1. InAl3BAs5 (space group Cm, monoclinic): r2SCANh calculated min. direct gap 1.600 eV
2. IrPt3Zn4 (space group P4/mmm, tetragonal): DFT-r2SCAN bulk resistivity times mean free path along the axis where the product is largest 10.6 ×10⁻¹⁶ Ω m²
3. V4Mn3Os (space group Pmmm, orthorhombic), ISPIN = 1: DFT-r2SCAN formation enthalpy -0.20 eV per atom
4. Ni6Zn2Al (space group P-62m, hexagonal): DFT-r2SCAN ω_p 5.01 eV, r.m.s. Fermi speed 4.36 ×10⁵ m/s, resistivity–mean free path product (ρλ) 8.77 ×10⁻¹⁶ Ω m², smallest principal plasma frequency 4.34 eV, maximum plasma frequency 6.14 eV, product of bulk resistivity and mean free path (ρ_0λ) along the optimal axis 5.24 ×10⁻¹⁶ Ω m²